crystal	space group	functional	result
hexagonal Nb₂V₃Fe	P6₃/mmc	DFT (r2SCAN)	G-modulus 77.0 GPa; Young's modulus E 203 GPa; Poisson's ratio 0.32; ρ_calc 7.46 g/cc; bulk modulus B 189 GPa; universal anisotropy factor AU 0.09
tetragonal Ag₆AlSb	P4/mmm	DFT (r2SCAN)	interband part of Im ε(ω) at a photon energy of 0.5 eV 110; interband part of Im ε(ω) at a photon energy of 0.75 eV 62; interband part of Im ε(ω) at a photon energy of 1 eV 45; interband part of Im ε(ω) at a photon energy of 1.25 eV 22; interband part of Im ε(ω) at a photon energy of 1.5 eV 18; interband part of Im ε(ω) at a photon energy of 2 eV 11
orthorhombic AsTe₅	Cmmm	r²SCAN+rVV10	energy width ΔE of the hyperbolic window 0.00 eV; absorptive part ε2 of the interband dielectric function averaged from 800 to 2500 nm 89
orthorhombic Ca₂Zn₃Sn	Fmmm	DFT (r2SCAN)	worst-axis resistivity scaling figure of merit ρ0 × λ 29.5 ×10⁻¹⁶ Ω m²